First-principles data

Calculations on tetragonal MgMnPt2N (space group P4/mmm, no. 123) with HSE06 hybrid DFT (remark: not the ground state) yield a net magnetic moment per formula unit of 3.89 μB.
Calculations on cubic Ca6HgPbO2 (space group Fm-3m, no. 225) with r2SCAN meta-GGA yield a magnetic moment of 0.00 μB per formula unit.